CaInSn2 (space group P4/mmm); r2SCAN; net magnetization: 0.00 μB/atom
BaMn2As2 (space group I4/mmm); r2SCAN; calculated direct band gap: 0.79 eV